First-principles data

[r²SCAN] tetragonal Zn₂OSe [I-42d, no. 122]: energy of formation = -1.14 eV/atom
[r²SCAN] cubic Pd₇O₈ [Pm-3, no. 200]: energy of formation = -0.49 eV/atom